Sr3MgSi2O8 (P-3m1), neutral O vacancy, site 2d at 1/3 2/3 0.01, O-rich by r²SCAN (remark: Another defect let the crystal relax to a form that is 5 meV per atom lower, so the crystal is unstable at 0 K, and these numbers are for the undistorted form) → unrelaxed E_form 6.11 eV, change in net magnetic moment 0.0 μ_B
tetragonal Ba2Nb5O9 (P4/mmm, #123), neutral Ba vacancy, barium chemical potential at its upper limit by r²SCAN → unrelaxed E_form 4.38 eV, change in net magnetic moment 0.0 μ_B
monoclinic SrLa2WO7 (P2_1/c, #14), neutral O vacancy, 4e site (0.24, 0.16, 0.74), under O-rich conditions by r²SCAN → unrelaxed E_form 6.21 eV, change in net magnetic moment 0.0 μ_B
monoclinic Ag2Ga2SeS3 (C2, #5), neutral Ag vacancy, silver chemical potential at its upper limit by r²SCAN → unrelaxed E_form 1.17 eV
Bi8Se3 (R-3m), neutral Se vacancy, site 6c at 0 0 0.28, Se-rich by r2SCAN+rVV10 (remark: ends as Bi on Se's site beside a vacancy of Bi) → unrelaxed E_form 2.40 eV, change in net magnetic moment 0.0 μ_B
CePtGe (Pmmn), neutral Ce vacancy, site 2a at 0.25 0.25 0.2, Ce-rich by r²SCAN → unrelaxed E_form 4.31 eV
VOF3 (P21/c), neutral O vacancy, O-rich by r2SCAN+rVV10 → unrelaxed E_form 3.51 eV, change in net magnetic moment 2 μ_B
α-pentatantalum trisilicide (I4/mcm, #140), neutral Ta vacancy, Wyckoff position 4b (0, 0.5, 0.25), in the Ta-rich limit by r²SCAN → unrelaxed E_form 3.19 eV, change in net magnetic moment 0.0 μ_B
tetragonal HfTi3P2 (I4mm, #107), neutral Hf vacancy, hafnium chemical potential at its upper limit by r²SCAN → unrelaxed E_form 3.68 eV
LaCo2AsN (Cmcm), neutral Co vacancy, Co-rich by r²SCAN → unrelaxed E_form 0.73 eV
hexagonal LaMgGa (P-62m, #189), neutral Mg vacancy, magnesium chemical potential at its upper limit by r²SCAN → unrelaxed E_form 1.62 eV
orthorhombic AlSiP3 (Pnma, #62), neutral P vacancy, under phosphorus-rich conditions, 8d position at fractional coordinates 0.11, 0.06, 0.61 by r²SCAN → unrelaxed E_form 3.12 eV, change in net magnetic moment 1 μ_B
cubic Cu2TiAl (Fm-3m, #225), neutral Al vacancy, aluminum chemical potential at its upper limit by r²SCAN (remark: ends as Cu on Al's site beside a vacancy of Cu) → unrelaxed E_form 3.08 eV, change in net magnetic moment 0.0 μ_B